Within r²SCAN, Al2 Ba1 in #191 is found to have a total spin moment of 0.00 μB/formula unit.
Sb1 Sc1 Ti1 in #129 was studied in r²SCAN, where its total spin moment equals 0.00 μB/formula unit.
Within r²SCAN, Ba3 O6 W1 in #2 is found to have a total spin moment of 0.00 μB/formula unit.
hexagonal CoNiP in #189 was studied in r²SCAN (remark: the magnetic order is undecided), where its total spin moment equals 0.00 μB/formula unit.
Within EV93, Fe3Co4Si2 in P-3m1 (remark: another spin order may be lower) is found to have a total spin moment of 12.56 μB/formula unit.
SrBiO2Br in Cmcm was studied in HSE06+D3, where its total spin moment equals 0.00 μB/formula unit.
Within r2SCAN+U, Cr1 O3 Y1 in #15 is found to have a total spin moment of 0.00 μB/formula unit.
Within PBE+U, Co2 Gd2 Ni7 Sn1 in #65 (remark: another spin order may be lower) is found to have a total spin moment of 10.39 μB/formula unit.
Within HSE, Ge2 Mn2 Y1 in #139 (remark: other calculations of this phase find no net moment) is found to have a total spin moment of 7.97 μB/formula unit.
Br1 Ge7 Sc6 in #59 was studied in r2SCAN+rVV10, where its total spin moment equals 0.00 μB/formula unit.
Within GGA-PBEsol, Fe2CoNi in Pmmm is found to have a total spin moment of 7.50 μB/formula unit.
Li2Ba3Fe4As6 in Immm was studied in r²SCAN, where its total spin moment equals 0.00 μB/formula unit.
Within GGA-PBE, F6 Ga1 Li1 Mg1 in #163 is found to have a total spin moment of 0.00 μB/formula unit.
Within r²SCAN, RbCl3 in Pm-3n is found to have a total spin moment of 0.00 μB/formula unit.
SrNiF4 in Cmc21 was studied in r2SCAN+U, where its total spin moment equals 0.00 μB/formula unit.
Ag1 Fe8 in #139 was studied in r²SCAN (remark: another spin order may be lower), where its total spin moment equals 22.20 μB/formula unit.
Within r²SCAN, V2Cu in Immm is found to have a total spin moment of 0.00 μB/formula unit.
ZnBe4S5 in I-4m2 was studied in HSE, where its total spin moment equals 0.00 μB/formula unit.
Au1 Ir1 Ta3 V3 in #146 was studied in r²SCAN, where its total spin moment equals 0.67 μB/formula unit.
O8 Sn3 Zn2 in #186 was studied in HSE, where its total spin moment equals 0.00 μB/formula unit.
Ag1 Ga2 Ti1 in #225 was studied in LDA (VWN), where its total spin moment equals 0.05 μB/formula unit.
S6 Ti3 V1 in #148 was studied in PBEsol+SOC (remark: other calculations of this phase find no net moment), where its total spin moment equals 1.78 μB/formula unit.
Within r2SCAN+rVV10, Ir2 O6 Sn1 in #166 (remark: the magnetic order is undecided) is found to have a total spin moment of 1.04 μB/formula unit.
P4 Ru6 Sc1 in #187 was studied in r²SCAN, where its total spin moment equals 0.00 μB/formula unit.
As1 Fe4 Sb1 in #74 was studied in r2SCAN+rVV10 (remark: another spin order may be lower), where its total spin moment equals 10.89 μB/formula unit.
Within r²SCAN, Al1 Co7 Mo3 Nb2 in #160 (remark: another spin order may be lower) is found to have a total spin moment of 11.76 μB/formula unit.
Within r²SCAN, B1 C2 Mn6 Si1 in #51 is found to have a total spin moment of 14.7 μB/formula unit.
Al3 Co1 Sc2 in #194 was studied in r²SCAN, where its total spin moment equals 0.22 μB/formula unit.
Within GGA-PBE, B2 Ni2 Ta1 W1 in #11 is found to have a total spin moment of 0.00 μB/formula unit.
Ga6 Sc5 Zr5 in #38 was studied in r²SCAN, where its total spin moment equals 0.00 μB/formula unit.
Within r2SCAN+rVV10, As2 Cd1 Mg1 Zn1 in #142 is found to have a total spin moment of 0.00 μB/formula unit.
K1 Li2 P1 in #166 was studied in r²SCAN, where its total spin moment equals 0.00 μB/formula unit.